When CoNi (fcc, Fm-3m) is measured, the shear modulus is 69.6 GPa and the Young's modulus is 183.4 GPa (tensile test). When CoNi (P-6m2) is calculated with r2SCAN meta-GGA, the shear modulus is 101 GPa and the Young's modulus is 263 GPa.